Task: estimate the PET-OMat-S (machine-learned potential) result for lanthanum bismuthide (LaBi) (space group Fm-3m, No. 225).
Answer: cell volume (Z = 4) 295.7 Å³ and volume per atom 36.97 Å³